Calculated properties

At the PET-OMAD-S (machine-learned potential) level, RuCu5 (space group No. 12) shows a unit-cell volume of 141.2 Å³ and a number of atoms in the cell of 12.
At the hybrid DFT (HSE06) level, FeTaO4 (space group No. 22) shows a cell volume of 295.7 Å³ and a number of formula units Z of 4.
At the MACE-MPA-0+D3(BJ) (machine-learned potential) level, BiAlO3 (space group No. 155) shows a unit cell volume (hexagonal axes, Z = 6) of 367.1 Å³.
According to DFT (r2SCAN), WSi (space group P4/nmm) has a conventional cell volume (Z = 2) of 56.07 Å³ and a volume per atom of 14.02 Å³.
At the PBE+U level, CaEu2Al3Ge3 (space group No. 194) shows a cell volume V (18 atoms) of 434.2 Å³ and a volume per atom of 24.12 Å³.
At the DFT (r2SCAN) level, NaLa (space group No. 164) shows a cell volume (12 atoms) of 449.0 Å³.
According to PET-OMAD-S (machine-learned potential), In5N2Sb3 (space group No. 44) has a unit-cell volume of 504.1 Å³ and a number of formula units Z of 2.
According to hybrid DFT (HSE06), Ni2RhAl4 (space group No. 139) has a cell volume V of 194.7 Å³ and a number of atoms in the cell of 14.